According to DFT-r2SCAN, triclinic ZnPO3F (P-1) has an elastic constant C45 of -3.0 GPa, an elastic constant C46 of 2.6 GPa and an elastic constant C56 of -4.5 GPa.
According to r2SCAN+rVV10, FeOCl-type titanium nitride iodide (at T = 300 K) has a phonon thermal conductivity (κph) of 9.7 W/m·K, an isotopically pure lattice thermal conductivity of 9.8 W/m·K, a lattice contribution to the thermal conductivity with 100 nm grains of 6.5 W/m·K, a phonon thermal diffusivity of 5.9 mm²/s, a ρc_v of 1.64 MJ/(m³ K) and a heat-capacity-weighted phonon–phonon linewidth in per cent of frequency of 2.0.
At the DFT-HSE06 level, Cs3AlTe3 (P21/c) shows a calculated direct gap Eg^dir of 3.14 eV, a calculated electronic band gap Eg with SOC included of 2.94 eV and a calculated Eg^dir (with SOC) of 2.99 eV.
At the DFT-r2SCAN level, tetragonal Fe-Co compound Fe3Co2 (P4/mmm) shows an optical absorption per unit volume of a small spherical particle in water between 400 and 700 nm of 14 μm²/μm³ and an optical absorption per unit volume of a small spherical particle in water between 700 and 1350 nm of 6.0 μm²/μm³.
At the r2SCAN+rVV10 level, BaPtBi3 (Pmn21) shows an average interband ε₂ between 800 and 2500 nm of 33.
According to derived from HSE06, and from the study of doping limits (r2SCAN, against HSE06's band edges), tetragonal In2AgSbTe2 (I-4m2) has an energy difference between the n-type and p-type doping limits of 0.69 eV.
According to DFT-r2SCAN, orthorhombic Sr-Cu-Ag-Al compound Sr2CuAg4Al5 (Amm2) has a color coordinate L* of 82, a CIELAB a* of -1, a CIELAB b* (+ yellow, − blue) of 1 and a CIELAB chroma of 2.
At the DFT-HSE06 level, CuInSe2(110) on CuInS2(110) shows a valence band offset Ev(CuInSe2) − Ev(CuInS2) of 0.29 eV. Measurements on the interface of CuInS2 with CuInSe2 (chalcopyrite) find a valence band offset of 0.87 eV (in size, XPS).
At the r2SCAN+rVV10 level, monoclinic tantalum molybdenum sulfide (Ta2MoS6) (C2/m) shows an EFG tensor eigenvalue Vzz for Ta of -14.5 ×10²¹ V/m², an EFG asymmetry (Ta) of 0.30, an absolute value of the nuclear quadrupole coupling constant of tantalum of 1113 MHz, a highest zero-field quadrupole resonance frequency of the Ta nuclei of 236 MHz, an EFG tensor eigenvalue Vzz for Mo of -10.4 ×10²¹ V/m² and an EFG asymmetry (Mo) of 0.22.
At the DFT-r2SCAN level, YRhGe3 (I4mm) shows a density of states at the Fermi energy of 0.27 per eV per atom.
According to DFT-HSE06, Y8Si5C (I-4) has a density of electronic states g(E) within roughly 0.4 eV on either side of the Fermi level of 0.266 states/eV per atom.
According to r2SCAN+rVV10, a MgSc2S4(100)/Sm2O2S(01-11) junction has an interface separation energy of 0.803 J/m^2, a minimum interfacial distance of 1.93 angstrom and a dipole potential step across the interface of 1.16 eV.
According to r2SCAN+U, rhombohedral magnesium cobalt fluoride (MgCoF6) (R-3) (at T = 600 K) has a median phonon MFP for thermal transport of 14 nm, a κ-weighted median phonon speed of 3.3 km/s and a τ_median of heat-conducting phonons of 3.6 ps.
According to harmonic phonons (r2SCAN+U, with PBEsol+U's Born charges), rhombohedral magnesium nickel oxide (MgNi4O8) (R-3m) (element: O) has a lowest ω_opt(Γ) (r2SCAN+U, < 0 if imaginary) of 182 cm-1, a highest zone-centre mode frequency from r²SCAN+U, neglecting LO–TO splitting of 661 cm-1, a lowest phonon frequency at cell-doubling wave vectors (r2SCAN+U, negative if imaginary) of 67 cm-1, a lowest phonon frequency ω_min in r2SCAN+U (negative if imaginary, otherwise set to 0) of 0 cm-1, a highest lattice vibrational frequency from r2SCAN with a Hubbard U correction of 683 cm-1 and a r²SCAN+U mean phonon frequency ⟨ω⟩ of 442 cm-1.
At the DFT-HSE06 level, Mo on Ge's site in amorphous GeO2 (mean over sites) (remark: this method failed its lab check; a learned potential made the glass) shows a (2+/+) thermodynamic transition level above the valence band edge of 2.00 eV, a (2+/+) thermodynamic transition level below the conduction band edge of 3.22 eV, a (+/0) thermodynamic transition level above the valence band edge of 3.62 eV, a (+/0) thermodynamic transition level below the conduction band edge of 1.60 eV, a (0/-) thermodynamic transition level above the valence band edge of 4.91 eV and a (0/-) thermodynamic transition level below the conduction band edge of 0.31 eV.
According to r2SCAN+rVV10, tetragonal lanthanum cobalt antimonide (La4CoSb2) (I4/mmm) has a free-carrier plasma energy without interband screening of 2.50 eV, a lowest plasmon energy of 11.03 eV, a solar-weighted absorptance of an optically thick sample of 55 %, a visible light transmittance of a 10 nm film of 35 %, a spectral width of the hyperbolic regime of 0.00 eV and an average interband ε₂ between 800 and 2500 nm of 22.